| compound | space group | theory | shear modulus (Hill average) [GPa] | Young's modulus (Hill average) [GPa] | Poisson's ratio (Hill average) | longitudinal speed of sound in a polycrystal [km/s] | transverse speed of sound in a polycrystal [km/s] | elastic Debye temperature [K] |
|---|---|---|---|---|---|---|---|---|
| U₂CoPtGa | Pmc2₁ | PET-OMat-S (machine-learned potential) | 42.80 | 115.8 | 0.353 | 3.596 | 1.712 | 218.0 |